Calculated properties

compound; space group; case; functional; remark; result
barium ditelluride; I4/mcm, No. 140; n-type carriers; r2SCAN with spin–orbit coupling; The undoped crystal's own electrons and holes change the coefficient by 10 μV/K or more up to 10¹⁸ per cm³ at 600 K and up to 10¹⁹ at 900 K, and the second set's often at heavier doping and lower temperature too. Those values hang on the gap, and on giving electrons and holes the same relaxation time. r2SCAN usually makes a gap too narrow. HSE06 gives these bands a gap of 1.06 eV; highest power factor over relaxation time (with a coefficient of at least 100 microvolt per K, 300 K) 29 ×10¹⁰ W/(m K² s)
PtAg3; Pm-3m; -; PBEsol with spin–orbit coupling; -; "plasma energy 6.7 eV; root mean square Fermi speed 0.85 ×10⁶ m/s; coupling weighted logarithmic mean phonon energy 12 meV; coupling weighted root mean square phonon energy 14 meV; lambda times mean square phonon energy 27 meV²; phonon energy below which half of lambda lies 13 meV"
Pd5NiCo6Fe4; P-1, No. 2; -; DFT-HSE06; doubtful: it includes the strain energy of another functional's geometry; energy of formation -0.2 eV/atom
Pt3Ta2Se8; Pbam, No. 55; molybdenum dopant on a tantalum site; r2SCAN with HSE06 band edges; further charges may be stable; "unpaired electrons (charge +1) 0.00; unpaired electrons (charge 0) 1"